formula; symmetry; case; method; remark; result
P42/mnm MgF2(101) on C2/m Ca3V2O8(100); -; -; r²SCAN+rVV10; -; "work of separation 0.80 J/m^2; shortest film–substrate distance 1.93 Å; interface dipole Δ -0.16 eV"
phosphorus oxynitride; I2₁2₁2₁, no. 24; -; r2SCAN; -; net spin moment 0.0 Bohr magnetons per atom
CaGeB₂O₆; R3̄, no. 148; 600 K; r2SCAN; -; "lattice thermal conductivity κ_L 6.4 W/mK; lattice thermal conductivity κ_l in the absence of isotopic disorder 6.5 W/mK; phonon thermal conductivity for a grain size of 100 nm 5.0 W/mK; lattice thermal diffusivity 1.8 mm²/s; C_V per unit volume 3.47 MJ/(m³ K); heat-capacity-weighted anharmonic phonon linewidth as a percentage of frequency 2.3"
PuMnKCl₆; P3̄1c, no. 163; -; r²SCAN+U+rVV10 shifted to the HSE06 gap; -; "zero-frequency electronic refractive index 1.65; optical permittivity ε_opt 2.71; RI at 589 nm 1.67; Δn(λ → ∞) 0.036; Δn(589 nm) 0.040; V_d 51"
Cs2NaRhF6; Fm-3m; -; r2SCAN; without LO-TO splitting; ω_max(Γ) 510 cm-1
AlScMgO₄; Imma, no. 74; -; r2SCAN; -; E(VB) − E(VB−1) 0.05 eV
IrYCa; C2/m, no. 12; -; r2SCAN; -; "wavelength at the reflectance minimum 520 nm; minimum reflectance of the dip 44 %"
strontium orthosilicate; I4/mmm, no. 139; -; r2SCAN; -; softest optical mode frequency at q = 0 (negative if unstable) 149.8 cm-1
UScBa₃S₆; R3̄c, no. 167; -; r²SCAN+rVV10; -; saturation magnetization 0.12 T
WLa₂BaO₇; P2₁/c, no. 14; -; r2SCAN; -; theoretical energy band gap 3.4 eV
Fe4CoSiB2; I4/mcm; -; r2SCAN; -; "absorption cross section per unit volume of a small sphere in water from 400 to 700 nm 17 μm²/μm³; absorption cross section per unit volume of a small sphere in water from 700 to 1350 nm 6.5 μm²/μm³"
ZnPd₆Mn; P4/mmm, no. 123; -; r2SCAN; -; "Drude plasma frequency 3.98 eV; rms Fermi velocity ⟨v_F²⟩^(1/2) 3.20 ×10⁵ m/s; bulk resistivity × electron mean free path 12.2 ×10⁻¹⁶ Ω m²; minimum plasma frequency 3.57 eV; ħω_p (max) 4.17 eV; product of bulk resistivity and mean free path (ρ_0λ) along the optimal axis 11.1 ×10⁻¹⁶ Ω m²"
ordered NaBr₀.₅I₀.₅; P4/mmm, no. 123; -; PBEsol+D3; -; bulk modulus B 23 GPa
ordered Ge₀.₅Si₀.₅; C2/m, no. 12; 600 K; r2SCAN; -; "median mean free path of heat-carrying phonons 270 nm; median group velocity of heat-carrying phonons 3.3 km/s; median τ of heat-carrying phonons 68 ps"
NiTiSb; F4̄3m, no. 216; -; r2SCAN; -; net spin moment 0.0 Bohr magnetons per atom
Sn₃Co₂Mn; Cmmm, no. 65; -; r²SCAN + spin-orbit coupling; -; m_orb(Co) for M ∥ c 0.055 Bohr magnetons
AlCr₃B₄(001) surface; Pmmm, no. 47; top layer Cr, then B and, on the other side, top layer Al, then Cr; r2SCAN; -; "γ_avg 2.30 J/m^2; average isotropic surface stress (positive = tensile) 0.9 N/m"
amorphous Ge37Ga14Te49; -; -; r²SCAN with HSE06's shift; a learned potential made the glass; refractive index at a wavelength of 1550 nm 4.205
La6Mg5Ga; Cmmm; -; r2SCAN; -; "La–Ga nearest-neighbor distance 3.29 Å; La–Mg nearest-neighbor distance 3.36 Å"
Po3Br; P-1; -; r²SCAN+rVV10; -; "Drude plasma frequency 0.42 eV; rms Fermi velocity ⟨v_F²⟩^(1/2) 2.50 ×10⁵ m/s; bulk resistivity × electron mean free path 762 ×10⁻¹⁶ Ω m²; minimum plasma frequency 0.26 eV; ħω_p (max) 0.51 eV; product of bulk resistivity and mean free path (ρ_0λ) along the optimal axis 547 ×10⁻¹⁶ Ω m²"
Hf₂CaF₁₁; Ibam, no. 72; -; r2SCAN; -; "Ca-3d N(E_F) per eV per Ca atom 0.013; Hf-5d N(E_F) per eV per Hf atom 0.012; F-2p N(E_F) per eV per F atom 0.92"
a-AlBSiZrOx (Al:B:Si:Zr = 32:31:25:12); -; -; r²SCAN+rVV10; a learned potential made the glass; "high-frequency dielectric constant ε_∞ 2.56; static dielectric constant (electronic + ionic) 6.20"
C₁₆H₆CuN₈; P1̄, no. 2; -; HSE06; -; "theoretical lowest direct bandgap 0.18 eV; bandgap calculated with spin–orbit coupling (SOC) 0.16 eV; theoretical direct band gap with SOC 0.18 eV"
ZrCuSiAs-type MnLaAsO; -; -; r²SCAN shifted to the HSE06 gap; -; "theoretical optical absorption onset relative to E_g 0.03 eV; direct absorption edge (α = 10 μm⁻¹) 2.53 eV; absorption coefficient at 589 nm from direct transitions 6.1 per μm; ideal solar cell efficiency for a 0.5 μm thick absorber with direct absorption only 27.1 %"